Calculated properties

Formula, Symmetry, Method, Remark, Result
L21-Ni2TiAl, -, AM05, -, cell volume (16 atoms) 197.8 Å³; volume per atom 12.36 Å³
1T-HfS2, P-3m1, rev-vdW-DF2, -, cell volume (Z = 1) 65.85 Å³
Ni2PdSi2, "P4/mbm, #127", hybrid DFT (HSE06), -, cell volume (10 atoms) 118.5 Å³
TiWTaC3, "P3m1, #156", DFT (PBE), -, cell volume 63.28 Å³; number of formula units Z 1
MnFCl, "F-43m, #216", PET-OMat-S (machine-learned potential), not the ground state, cell volume (Z = 4) 201.4 Å³
AgAlSeTe, "I212121, #24", PET-MAD-S 1.6 (machine-learned potential), -, cell volume (Z = 4) 441.0 Å³
Ga4AsN3, P-43m, PBEsol+D3, -, cell volume 112.3 Å³; number of formula units Z 1; volume per atom 14.03 Å³
W5Mo, Cmmm, r2SCAN+rVV10, -, cell volume (12 atoms) 189.0 Å³